Calculated properties

Ru₃Rh in Pm3̄m; PET-OMAD-S (machine-learned potential); coefficient of linear expansion at room temperature averaged over the three principal axes 7.830 10⁻⁶/K; Grüneisen parameter at room temperature 2.500; molar heat capacity at constant pressure and 300 K 95.44 J/(mol K); entropy S at T = 298.15 K 119.72 J/(mol K)
NH₄VO(PO₄)·H₂O in P2₁; r2SCAN+U+rVV10; constant-volume heat capacity at 50 K 26 J/(mol K); constant-volume heat capacity at 100 K 72 J/(mol K); constant-volume heat capacity at 200 K 144 J/(mol K); constant-volume heat capacity at 298 K 189 J/(mol K); constant-volume heat capacity at 600 K 260 J/(mol K); constant-volume heat capacity at 1000 K 304 J/(mol K)
amorphous Hf53Al39Ti8 oxide; r2SCAN+rVV10 (remark: a learned potential made the glass); phonon entropy Sph (T = 300 K) 2.10 k_B per atom; energy of zero-point motion 76.3 meV per atom
amorphous zirconium titanium silicon oxide (Ti/(Zr+Ti+Si) = 0.3, Si/(Zr+Ti+Si) = 0.12); r2SCAN+rVV10 (remark: a learned potential made the glass); phonon entropy Sph (T = 300 K) 2.09 k_B per atom; energy of zero-point motion 74.9 meV per atom